Computed values

Q: What does r2SCAN meta-GGA give for LiMnH3 (No. 59)?
A: The absorption of a small sphere in water (400 to 700 nm) is 20 μm²/μm³ and the absorption of a small sphere in water (700 to 1350 nm) is 6.7 μm²/μm³.

Q: What does r2SCAN meta-GGA give for Au2Pb (Fd-3m)?
A: The absorption of a small sphere in water (400 to 700 nm) is 15 μm²/μm³ and the absorption of a small sphere in water (700 to 1350 nm) is 3.7 μm²/μm³.

Q: What does r2SCAN meta-GGA give for NbNi9Ga2 (P4/mmm)?
A: The absorption of a small sphere in water (400 to 700 nm) is 13 μm²/μm³ and the absorption of a small sphere in water (700 to 1350 nm) is 2.3 μm²/μm³.

Task: estimate the r2SCAN meta-GGA result for Y3Au3Al8 (No. 12).
Answer: absorption of a small sphere in water (400 to 700 nm) 13 μm²/μm³ and absorption of a small sphere in water (700 to 1350 nm) 4.6 μm²/μm³

Task: estimate the r2SCAN meta-GGA result for MgAg2Ga (No. 194).
Answer: absorption of a small sphere in water (400 to 700 nm) 15 μm²/μm³ and absorption of a small sphere in water (700 to 1350 nm) 4.4 μm²/μm³

Q: What does r2SCAN meta-GGA give for Pd9Au2Sb (No. 123)?
A: The absorption of a small sphere in water (400 to 700 nm) is 18 μm²/μm³ and the absorption of a small sphere in water (700 to 1350 nm) is 3.8 μm²/μm³.

Task: estimate the r2SCAN meta-GGA result for Ni2SnP (No. 62).
Answer: absorption of a small sphere in water (400 to 700 nm) 16 μm²/μm³ and absorption of a small sphere in water (700 to 1350 nm) 4.1 μm²/μm³

Q: What does r2SCAN meta-GGA give for La3Au2Zn2Si4 (No. 71)?
A: The absorption of a small sphere in water (400 to 700 nm) is 13 μm²/μm³ and the absorption of a small sphere in water (700 to 1350 nm) is 5.2 μm²/μm³.

Task: estimate the r2SCAN+rVV10 result for SrGaBi2 (No. 129).
Answer: absorption of a small sphere in water (400 to 700 nm) 11 μm²/μm³ and absorption of a small sphere in water (700 to 1350 nm) 6.5 μm²/μm³

Task: estimate the r2SCAN+rVV10 result for TaSbSe4 (No. 12).
Answer: absorption of a small sphere in water (400 to 700 nm) 13 μm²/μm³ and absorption of a small sphere in water (700 to 1350 nm) 4.1 μm²/μm³

Task: estimate the r2SCAN meta-GGA result for Sc2Rh4ZnAl (P4/mmm).
Answer: absorption of a small sphere in water (400 to 700 nm) 18 μm²/μm³ and absorption of a small sphere in water (700 to 1350 nm) 5.0 μm²/μm³

Task: estimate the r2SCAN meta-GGA result for IrCuZn2 (No. 59).
Answer: absorption of a small sphere in water (400 to 700 nm) 20 μm²/μm³ and absorption of a small sphere in water (700 to 1350 nm) 4.1 μm²/μm³

Task: estimate the r2SCAN meta-GGA result for La2Sc2Ge2H (No. 139).
Answer: absorption of a small sphere in water (400 to 700 nm) 16 μm²/μm³ and absorption of a small sphere in water (700 to 1350 nm) 4.9 μm²/μm³

Q: What does r2SCAN meta-GGA give for HfTiRhIr (No. 216)?
A: The absorption of a small sphere in water (400 to 700 nm) is 14 μm²/μm³ and the absorption of a small sphere in water (700 to 1350 nm) is 7.5 μm²/μm³.

Task: estimate the r2SCAN meta-GGA result for Sc5ZrAs6 (No. 12).
Answer: absorption of a small sphere in water (400 to 700 nm) 12 μm²/μm³ and absorption of a small sphere in water (700 to 1350 nm) 5.8 μm²/μm³

Task: estimate the r2SCAN meta-GGA result for LaCu2In2 (I4/mmm).
Answer: absorption of a small sphere in water (400 to 700 nm) 20 μm²/μm³ and absorption of a small sphere in water (700 to 1350 nm) 7.0 μm²/μm³

Task: estimate the r2SCAN+rVV10 result for BaSrNiRh (R3m).
Answer: absorption of a small sphere in water (400 to 700 nm) 20 μm²/μm³ and absorption of a small sphere in water (700 to 1350 nm) 6.5 μm²/μm³

Q: What does r2SCAN meta-GGA give for Mg14ZnSb (P-6m2)?
A: The absorption of a small sphere in water (400 to 700 nm) is 6.2 μm²/μm³ and the absorption of a small sphere in water (700 to 1350 nm) is 1.7 μm²/μm³.

Task: estimate the r2SCAN meta-GGA result for NaCl-type YAs.
Answer: absorption of a small sphere in water (400 to 700 nm) 12 μm²/μm³ and absorption of a small sphere in water (700 to 1350 nm) 3.7 μm²/μm³

Task: estimate the r2SCAN meta-GGA result for Mg6Rh2Au (No. 164).
Answer: absorption of a small sphere in water (400 to 700 nm) 19 μm²/μm³ and absorption of a small sphere in water (700 to 1350 nm) 6.2 μm²/μm³

Task: estimate the r2SCAN+rVV10 result for La2YSnN (P4/mmm).
Answer: absorption of a small sphere in water (400 to 700 nm) 16 μm²/μm³ and absorption of a small sphere in water (700 to 1350 nm) 9.7 μm²/μm³

Q: What does r2SCAN+rVV10 give for La6Se5 (C2/m)?
A: The absorption of a small sphere in water (400 to 700 nm) is 35 μm²/μm³ and the absorption of a small sphere in water (700 to 1350 nm) is 12 μm²/μm³.

Q: What does r2SCAN meta-GGA give for CaRh4Ga6 (No. 187)?
A: The absorption of a small sphere in water (400 to 700 nm) is 18 μm²/μm³ and the absorption of a small sphere in water (700 to 1350 nm) is 3.8 μm²/μm³.

Task: estimate the r2SCAN meta-GGA result for NbNi15Sn4 (No. 123).
Answer: absorption of a small sphere in water (400 to 700 nm) 16 μm²/μm³ and absorption of a small sphere in water (700 to 1350 nm) 2.9 μm²/μm³